Computed values

YRh2Si2 in No. 129 / r2SCAN meta-GGA / cell volume per atom: 16.4 Å³ per atom
Cu5ZnAl in No. 63 / r2SCAN meta-GGA / cell volume per atom: 12.8 Å³ per atom